HSE06 run on CN2Zn in No. 122, N monovacancy finished: zero-phonon transition energy for hole capture by the q = 0 defect = 3.31 eV, Franck–Condon shift for hole capture at charge 0 = 1.13 eV, mean phonon energy ħω for hole capture at q = 0 = 125 meV, classical energy barrier for hole capture by multiphonon emission at charge 0 = 1.05 eV, Eem (radiative h⁺ capture, initial charge 0) = 2.18 eV, emission linewidth at 300 K for hole capture by the 0 charge state = 0.89 eV
r2SCAN+rVV10 with HSE06 band edges run on HgCd2Se2S in Cmc21, Ni on Cd's site finished: zero-phonon line energy E_ZPL for capture of an electron by the defect with charge +1 = 0.93 eV, reorganization energy for electron capture by the q = +1 defect = 0.23 eV, mean phonon energy of the q → q − 1 electron-capture transition with q = +1 = 21 meV, HR factor S, lower limit (e⁻ capture, charge state +1) = 11.4, classical CC-diagram barrier to nonradiative electron trapping by a defect of charge +1 = 0.52 eV, emission peak energy for radiative electron capture in charge state +1 = 0.70 eV
r2SCAN+rVV10 with HSE06 band edges run on In2MoO10Te2 in No. 14, interstitial H finished: zero-phonon transition energy for hole capture by the q = 0 defect = 2.66 eV, Franck–Condon shift for hole capture at charge 0 = 0.96 eV, mean phonon energy ħω for hole capture at q = 0 = 76 meV, lower limit of the Huang-Rhys parameter for hole capture at q = 0 = 12.7, classical energy barrier for hole capture by multiphonon emission at charge 0 = 0.75 eV, Eem (radiative h⁺ capture, initial charge 0) = 1.69 eV
r2SCAN with HSE06 band edges run on O8Sr2Ti3 in No. 12, Nb dopant on a Ti site, Wyck. 4h, x/a = 0, y/b = 0.27, z/c = 0.5 (remark: further charges may be stable) finished: zero-phonon transition energy for hole capture by the q = 0 defect = 3.66 eV, Franck–Condon shift for hole capture at charge 0 = 0.99 eV, mean phonon energy ħω for hole capture at q = 0 = 66 meV, lower limit of the Huang-Rhys parameter for hole capture at q = 0 = 14.9, classical energy barrier for hole capture by multiphonon emission at charge 0 = 1.81 eV, Eem (radiative h⁺ capture, initial charge 0) = 2.67 eV
r2SCAN with HSE06 band edges run on Hf3O8Sr2 in No. 12, N dopant on an O site, Wyckoff position 4i (0.1, 0, 0.41) (remark: further charges may be stable) finished: zero-phonon line energy E_ZPL for capture of an electron by the defect with charge 0 = 3.84 eV, reorganization energy for electron capture by the q = 0 defect = 1.29 eV, mean phonon energy of the q → q − 1 electron-capture transition with q = 0 = 51 meV, HR factor S, lower limit (e⁻ capture, charge state 0) = 25.4, emission peak energy for radiative electron capture in charge state 0 = 2.55 eV
HSE06 run on O4Sn3 in No. 14, N dopant on an O site, 4e (0.1, 0.2, 0.72) (remark: further charges may be stable) finished: zero-phonon line energy E_ZPL for capture of an electron by the defect with charge 0 = 1.82 eV, reorganization energy for electron capture by the q = 0 defect = 0.84 eV, mean phonon energy of the q → q − 1 electron-capture transition with q = 0 = 47 meV, HR factor S, lower limit (e⁻ capture, charge state 0) = 18.0, classical CC-diagram barrier to nonradiative electron trapping by a defect of charge 0 = 0.29 eV, emission peak energy for radiative electron capture in charge state 0 = 0.98 eV
r2SCAN with HSE06 band edges run on LuMoNa2O8P in No. 73, F dopant on an O site, 16f site at (0.04, 0.13, 0.77) finished: zero-phonon transition energy for hole capture by the q = 0 defect = 3.97 eV, Franck–Condon shift for hole capture at charge 0 = 1.78 eV, mean phonon energy ħω for hole capture at q = 0 = 54 meV, classical energy barrier for hole capture by multiphonon emission at charge 0 = 0.68 eV, Eem (radiative h⁺ capture, initial charge 0) = 2.19 eV, emission linewidth at 300 K for hole capture by the 0 charge state = 0.83 eV
r2SCAN+rVV10 with HSE06 band edges run on O19Ta6Te2 in No. 176, Te self-interstitial (remark: further charges may be stable) finished: zero-phonon transition energy for hole capture by the q = +3 defect = 2.27 eV, Franck–Condon shift for hole capture at charge +3 = 1.63 eV, mean phonon energy ħω for hole capture at q = +3 = 35 meV, classical energy barrier for hole capture by multiphonon emission at charge +3 = 0.06 eV
r2SCAN with HSE06 band edges run on Zn3SeS2 in Cc, S on Zn's site, site 4a at 0.02 0.41 0.01 finished: zero-phonon transition energy for hole capture by the q = -1 defect = 1.75 eV, Franck–Condon shift for hole capture at charge -1 = 0.93 eV, mean phonon energy ħω for hole capture at q = -1 = 12 meV, lower limit of the Huang-Rhys parameter for hole capture at q = -1 = 79.7, classical energy barrier for hole capture by multiphonon emission at charge -1 = 0.18 eV, Eem (radiative h⁺ capture, initial charge -1) = 0.82 eV
r2SCAN+rVV10 with HSE06 band edges run on BeTe4Zn3 in No. 121, Zn antisite on the Te site finished: zero-phonon transition energy for hole capture by the q = -1 defect = 1.46 eV, Franck–Condon shift for hole capture at charge -1 = 0.28 eV, mean phonon energy ħω for hole capture at q = -1 = 26 meV, lower limit of the Huang-Rhys parameter for hole capture at q = -1 = 10.8, classical energy barrier for hole capture by multiphonon emission at charge -1 = 1.26 eV, Eem (radiative h⁺ capture, initial charge -1) = 1.18 eV
r2SCAN with HSE06 band edges run on Bi3InMo2O12 in No. 15, In antisite on the Bi site, 4e (0, 0.16, 0.25) finished: zero-phonon transition energy for hole capture by the q = -1 defect = 3.08 eV, Franck–Condon shift for hole capture at charge -1 = 0.94 eV, mean phonon energy ħω for hole capture at q = -1 = 48 meV, classical energy barrier for hole capture by multiphonon emission at charge -1 = 1.21 eV, Eem (radiative h⁺ capture, initial charge -1) = 2.14 eV, emission linewidth at 300 K for hole capture by the -1 charge state = 0.59 eV
r2SCAN with HSE06 band edges run on pseudowollastonite-type BaGeO3, Sb dopant on a Ge site, 8f site at (0.12, 0.46, 0.25) finished: zero-phonon transition energy for hole capture by the q = 0 defect = 2.93 eV, Franck–Condon shift for hole capture at charge 0 = 1.70 eV, mean phonon energy ħω for hole capture at q = 0 = 47 meV, lower limit of the Huang-Rhys parameter for hole capture at q = 0 = 36.6, Eem (radiative h⁺ capture, initial charge 0) = 1.23 eV
r2SCAN with HSE06 band edges run on Sr3Al3Ge2SbO14 in P321, F on O's site, site 2d at 1/3 2/3 0.82 finished: zero-phonon transition energy for hole capture by the q = -1 defect = 3.50 eV, Franck–Condon shift for hole capture at charge -1 = 1.74 eV, mean phonon energy ħω for hole capture at q = -1 = 48 meV, lower limit of the Huang-Rhys parameter for hole capture at q = -1 = 36.6, classical energy barrier for hole capture by multiphonon emission at charge -1 = 0.44 eV, Eem (radiative h⁺ capture, initial charge -1) = 1.76 eV
HSE06 run on cassiterite (O2Sn), Mg dopant on a Sn site finished: zero-phonon line energy E_ZPL for capture of an electron by the defect with charge -1 = 1.57 eV, reorganization energy for electron capture by the q = -1 defect = 1.28 eV, mean phonon energy of the q → q − 1 electron-capture transition with q = -1 = 50 meV, HR factor S, lower limit (e⁻ capture, charge state -1) = 25.7, classical CC-diagram barrier to nonradiative electron trapping by a defect of charge -1 = 0.02 eV
r2SCAN with HSE06 band edges run on O8SnSr6 in No. 225, O self-interstitial finished: zero-phonon transition energy for hole capture by the q = -1 defect = 2.71 eV, classical energy barrier for hole capture by multiphonon emission at charge -1 = 0.01 eV
HSE06 run on m-O2Zr, H dopant on an O site, 4e (0.43, 0.17, 0.66) finished: zero-phonon transition energy for hole capture by the q = 0 defect = 4.89 eV, Franck–Condon shift for hole capture at charge 0 = 0.88 eV, mean phonon energy ħω for hole capture at q = 0 = 69 meV, lower limit of the Huang-Rhys parameter for hole capture at q = 0 = 12.7, classical energy barrier for hole capture by multiphonon emission at charge 0 = 4.57 eV, Eem (radiative h⁺ capture, initial charge 0) = 4.01 eV
r2SCAN with HSE06 band edges run on Mg3ZnS4 in P-43m, Li on Mg's site finished: zero-phonon line energy E_ZPL for capture of an electron by the defect with charge 0 = 2.97 eV, reorganization energy for electron capture by the q = 0 defect = 0.80 eV, mean phonon energy of the q → q − 1 electron-capture transition with q = 0 = 30 meV, HR factor S, lower limit (e⁻ capture, charge state 0) = 26.8, classical CC-diagram barrier to nonradiative electron trapping by a defect of charge 0 = 1.45 eV, emission peak energy for radiative electron capture in charge state 0 = 2.16 eV
r2SCAN with HSE06 band edges run on BaHf2O5 in C2/m, Ba vacancy, site 2a at 0 0 0 finished: zero-phonon line energy E_ZPL for capture of an electron by the defect with charge -1 = 3.89 eV, reorganization energy for electron capture by the q = -1 defect = 1.19 eV, mean phonon energy of the q → q − 1 electron-capture transition with q = -1 = 49 meV, HR factor S, lower limit (e⁻ capture, charge state -1) = 24.3, classical CC-diagram barrier to nonradiative electron trapping by a defect of charge -1 = 1.52 eV, emission peak energy for radiative electron capture in charge state -1 = 2.70 eV
r2SCAN with HSE06 band edges run on Ba2SrWO6 in C2/m, Mn on W's site finished: zero-phonon line energy E_ZPL for capture of an electron by the defect with charge -1 = 2.75 eV, reorganization energy for electron capture by the q = -1 defect = 0.60 eV, mean phonon energy of the q → q − 1 electron-capture transition with q = -1 = 71 meV, HR factor S, lower limit (e⁻ capture, charge state -1) = 8.5, classical CC-diagram barrier to nonradiative electron trapping by a defect of charge -1 = 1.92 eV, emission peak energy for radiative electron capture in charge state -1 = 2.15 eV
DD-RSH-CAM run on zircon-type O4VY, Mo dopant on a vanadium site (remark: further charges may be stable) finished: zero-phonon transition energy for hole capture by the q = 0 defect = 4.64 eV, Franck–Condon shift for hole capture at charge 0 = 1.43 eV, mean phonon energy ħω for hole capture at q = 0 = 89 meV, lower limit of the Huang-Rhys parameter for hole capture at q = 0 = 16.1, classical energy barrier for hole capture by multiphonon emission at charge 0 = 1.81 eV, Eem (radiative h⁺ capture, initial charge 0) = 3.21 eV
r2SCAN with HSE06 band edges run on Li6Ho(BO3)3 in P21/c, Mg on Ho's site (remark: further charges may be stable) finished: zero-phonon line energy E_ZPL for capture of an electron by the defect with charge 0 = 4.74 eV, reorganization energy for electron capture by the q = 0 defect = 1.59 eV, mean phonon energy of the q → q − 1 electron-capture transition with q = 0 = 88 meV, HR factor S, lower limit (e⁻ capture, charge state 0) = 18.1, classical CC-diagram barrier to nonradiative electron trapping by a defect of charge 0 = 1.57 eV, emission peak energy for radiative electron capture in charge state 0 = 3.16 eV
r2SCAN with HSE06 band edges run on CdGaPS in No. 160, P monovacancy (remark: further charges may be stable) finished: zero-phonon transition energy for hole capture by the q = 0 defect = 1.23 eV, Franck–Condon shift for hole capture at charge 0 = 0.59 eV, mean phonon energy ħω for hole capture at q = 0 = 17 meV, classical energy barrier for hole capture by multiphonon emission at charge 0 = 0.17 eV, Eem (radiative h⁺ capture, initial charge 0) = 0.63 eV, emission linewidth at 300 K for hole capture by the 0 charge state = 0.42 eV
r2SCAN with HSE06 band edges run on Ge5Si11 in No. 1, N dopant on a Ge site, crystallographic site 1a located at 0.0, 0.87, 0.37 finished: zero-phonon transition energy for hole capture by the q = -1 defect = 0.68 eV, Franck–Condon shift for hole capture at charge -1 = 0.26 eV, mean phonon energy ħω for hole capture at q = -1 = 27 meV, lower limit of the Huang-Rhys parameter for hole capture at q = -1 = 9.7, classical energy barrier for hole capture by multiphonon emission at charge -1 = 0.16 eV, Eem (radiative h⁺ capture, initial charge -1) = 0.41 eV
r2SCAN with HSE06 band edges run on GaO6Sr2Ta in No. 87, Ga antisite on the Ta site finished: zero-phonon line energy E_ZPL for capture of an electron by the defect with charge -1 = 4.44 eV, reorganization energy for electron capture by the q = -1 defect = 1.01 eV, mean phonon energy of the q → q − 1 electron-capture transition with q = -1 = 53 meV, HR factor S, lower limit (e⁻ capture, charge state -1) = 19.2, classical CC-diagram barrier to nonradiative electron trapping by a defect of charge -1 = 2.89 eV, emission peak energy for radiative electron capture in charge state -1 = 3.43 eV
r2SCAN+rVV10 with HSE06 band edges run on Ba3Al3As5 in R-3c, interstitial Al finished: zero-phonon line energy E_ZPL for capture of an electron by the defect with charge +2 = 1.36 eV, reorganization energy for electron capture by the q = +2 defect = 0.43 eV, emission peak energy for radiative electron capture in charge state +2 = 0.93 eV, photoluminescence linewidth at 300 K for recombination of a conduction-band electron with the defect in charge state +2 = 0.36 eV
r2SCAN with HSE06 band edges run on Bi2GeO5 in No. 36, Bi antisite on the Ge site finished: zero-phonon line energy E_ZPL for capture of an electron by the defect with charge 0 = 2.51 eV, reorganization energy for electron capture by the q = 0 defect = 1.17 eV, mean phonon energy of the q → q − 1 electron-capture transition with q = 0 = 42 meV, classical CC-diagram barrier to nonradiative electron trapping by a defect of charge 0 = 0.38 eV, emission peak energy for radiative electron capture in charge state 0 = 1.33 eV, photoluminescence linewidth at 300 K for recombination of a conduction-band electron with the defect in charge state 0 = 0.64 eV
r2SCAN with HSE06 band edges run on ThNF in R-3m, interstitial Th (remark: further charges may be stable) finished: zero-phonon line energy E_ZPL for capture of an electron by the defect with charge +3 = 1.82 eV, reorganization energy for electron capture by the q = +3 defect = 0.45 eV, mean phonon energy of the q → q − 1 electron-capture transition with q = +3 = 55 meV, HR factor S, lower limit (e⁻ capture, charge state +3) = 8.1, classical CC-diagram barrier to nonradiative electron trapping by a defect of charge +3 = 1.06 eV, emission peak energy for radiative electron capture in charge state +3 = 1.37 eV
r2SCAN with HSE06 band edges run on Hf3SnO8 in P2, F on O's site, site 2e at 0.28 0.21 0.82 finished: zero-phonon transition energy for hole capture by the q = -1 defect = 4.09 eV, Franck–Condon shift for hole capture at charge -1 = 1.27 eV, mean phonon energy ħω for hole capture at q = -1 = 62 meV, lower limit of the Huang-Rhys parameter for hole capture at q = -1 = 20.3, classical energy barrier for hole capture by multiphonon emission at charge -1 = 1.58 eV, Eem (radiative h⁺ capture, initial charge -1) = 2.83 eV
r2SCAN+rVV10 with HSE06 band edges run on O3PdSe in No. 11, interstitial H finished: zero-phonon line energy E_ZPL for capture of an electron by the defect with charge +1 = 1.69 eV, reorganization energy for electron capture by the q = +1 defect = 0.67 eV, mean phonon energy of the q → q − 1 electron-capture transition with q = +1 = 42 meV, HR factor S, lower limit (e⁻ capture, charge state +1) = 16.0, classical CC-diagram barrier to nonradiative electron trapping by a defect of charge +1 = 0.39 eV, emission peak energy for radiative electron capture in charge state +1 = 1.02 eV
r2SCAN with HSE06 band edges run on orthorhombic InLaO3 in No. 62, Co dopant on an In site finished: zero-phonon line energy E_ZPL for capture of an electron by the defect with charge +1 = 2.81 eV
DD-RSH-CAM run on tetragonal perovskite BaO3Ti, Cl dopant on an O site, 1b (0.5, 0.5, 0.04) (remark: further charges may be stable; By its imaginary polar vibration the perfect crystal would distort at 0 K, and these numbers are for the undistorted form) finished: zero-phonon transition energy for hole capture by the q = 0 defect = 3.21 eV, Franck–Condon shift for hole capture at charge 0 = 0.86 eV, mean phonon energy ħω for hole capture at q = 0 = 87 meV, lower limit of the Huang-Rhys parameter for hole capture at q = 0 = 9.9, classical energy barrier for hole capture by multiphonon emission at charge 0 = 1.60 eV, Eem (radiative h⁺ capture, initial charge 0) = 2.35 eV
r2SCAN+rVV10 with HSE06 band edges run on BaPdS2 in No. 63, S self-interstitial finished: zero-phonon line energy E_ZPL for capture of an electron by the defect with charge +2 = 0.85 eV, reorganization energy for electron capture by the q = +2 defect = 0.51 eV, mean phonon energy of the q → q − 1 electron-capture transition with q = +2 = 13 meV, HR factor S, lower limit (e⁻ capture, charge state +2) = 39.9, classical CC-diagram barrier to nonradiative electron trapping by a defect of charge +2 = 0.06 eV